First-principles data

At the r²SCAN+rVV10, with independent particles level, copper indium telluride in I-42d, tetragonal (gap: own, wavelength: 248, period: 100, width: 30, height: 150) shows a real part of the film's complex refractive index at 248 nm of 2.26 and a film extinction coefficient at 248 nm of 2.35.